Computed values

r2SCAN+U gives CeH2CP2O6 (C2/m) (at 600 kelvin) a lattice thermal conductivity of 2.5 W m⁻¹ K⁻¹, a κ_lat without phonon-isotope scattering of 2.5 W m⁻¹ K⁻¹, a κL at 100 nm grain size of 2.1 W m⁻¹ K⁻¹, a lattice thermal diffusivity of 0.89 mm²/s and a volumetric heat capacity at constant volume of 2.77 MJ/(m³ K).

r2SCAN gives Zn2PO5H (P-1) (at 300 kelvin) a lattice thermal conductivity of 3.5 W m⁻¹ K⁻¹, a κ_lat without phonon-isotope scattering of 3.5 W m⁻¹ K⁻¹, a κL at 100 nm grain size of 2.3 W m⁻¹ K⁻¹, a lattice thermal diffusivity of 1.4 mm²/s, a volumetric heat capacity at constant volume of 2.49 MJ/(m³ K) and a heat-capacity-weighted anharmonic phonon linewidth as a percentage of frequency of 3.4.

r2SCAN predicts that Er3PrS6 (P21/m) (at 600 kelvin) has a κL along a of 1.4 W m⁻¹ K⁻¹, a lattice thermal conductivity along [010] of 2.2 W m⁻¹ K⁻¹ and a lattice thermal conductivity κl in the c direction of 1.8 W m⁻¹ K⁻¹.

r2SCAN gives CuTlAsO4 (C2/c) (at 600 kelvin) a κL along a of 0.69 W m⁻¹ K⁻¹, a lattice thermal conductivity along [010] of 0.92 W m⁻¹ K⁻¹ and a lattice thermal conductivity κl in the c direction of 0.50 W m⁻¹ K⁻¹.